r2SCAN+SOC predicts that thorium diantimonide (#129) has a unit-cell volume of 179.0 Å³ and a number of atoms in the cell of 6.
r²SCAN gives Al$_{4}$F$_{15}$Ir (#167) a unit-cell volume (hexagonal axes) of 1308 Å³ and a number of atoms in the cell of 120.
GGA-PBEsol gives AgLa$_{5}$ (#123) a unit-cell volume (6 atoms) of 186.0 Å³.
r²SCAN predicts that Cd$_{3}$Y (#63) has a unit-cell volume (Z = 4) of 373.4 Å³.
GGA-PBEsol gives AgCd (#221) a unit-cell volume of 36.16 Å³ and a number of formula units Z of 1.
r²SCAN gives ordered Cd$_{0.25}$Hg$_{0.25}$Zn$_{0.5}$Te (#82) a unit-cell volume of 504.7 Å³ and a number of atoms in the cell of 16.
GGA-PBE gives hafnium silicate (#149) a unit-cell volume (Z = 2) of 276.7 Å³.
r²SCAN gives wurtzite indium phosphide (#186) a unit-cell volume (4 atoms) of 102.9 Å³.
DFT-LDA predicts that Nb2CN (P4/mmm) has a unit-cell volume (Z = 1) of 42.29 Å³ and a volume per atom of 10.57 Å³.
r2SCAN+D3(BJ) gives InSiS3 (P-31m) a unit-cell volume (Z = 2) of 217.4 Å³.
r2SCAN+U gives Co$_{2}$Li$_{3}$O$_{11}$P$_{3}$ (#1) a unit-cell volume of 229.7 Å³ and a number of formula units Z of 1.
rev-vdW-DF2 gives Pt$_{2}$SSe$_{3}$ (#164) a unit-cell volume of 240.8 Å³ and a number of formula units Z of 2.